First-principles data

* LiTl3Cr2Cl9 (P-3m1, #164): r²SCAN+U width of the fully spin-polarized energy window below the VBM 1.80 eV, energy separation between the spin-up and spin-down conduction band minima 2.20 eV
* Ca2LaHf6N9 (P-31m, #162): r2SCAN surface energy for the energetically favored orientation and termination 1.36 J/m^2
* CaNiAl2 (Cmcm, #63): r2SCAN ρλ along the worst axis 18.6 ×10⁻¹⁶ Ω m²
* Cu4O(PO4)2 (Pnma), at 300 K: r2SCAN κ_L,a 1.8 W/m-K, lattice thermal conductivity along [010] 1.2 W/m-K, κ_lat (c axis) 0.92 W/m-K
* Ca2Os2O7 (C2, #5): r2SCAN stiffness matrix element C11 300 GPa, stiffness matrix element C12 108 GPa, stiffness matrix element C13 115 GPa, stiffness matrix element C22 237 GPa, stiffness matrix element C23 104 GPa, stiffness matrix element C33 328 GPa
* BaPbF6 (R-3), electrons: HSE06 with spin–orbit coupling max. power factor/τ (T = 300 K) 3.5 ×10¹⁰ W/(m K² s), max. power factor/τ (T = 600 K) 9.3 ×10¹⁰ W/(m K² s), max. power factor/τ (T = 900 K) 15 ×10¹⁰ W/(m K² s)
* HfNi5Pt6 (Cmmm, #65): r2SCAN ΔE_f -0.4 eV per atom
* Y3HfBi5 (P6_3/mcm, #193): r²SCAN+rVV10 ⟨q_Bader⟩(Y) 1.62 e, ⟨q_Bader⟩(Hf) 1.22 e, ⟨q_Bader⟩(Bi) -1.22 e